DFT results

r²SCAN predicts that Cd$_2$GeS$_4$ (space group I$\bar{4}$2m, #121) has a volume of the unit cell of 355.7 Å³, a number of formula units Z of 2 and a volume per atom of 25.41 Å³.
SevenNet-l3i5+D3(BJ) (machine-learned potential) predicts that ordered Sc$_{0.5}$Al$_{0.5}$N (space group P3m1, #156) has a volume of the unit cell of 49.14 Å³ and a number of atoms in the cell of 4.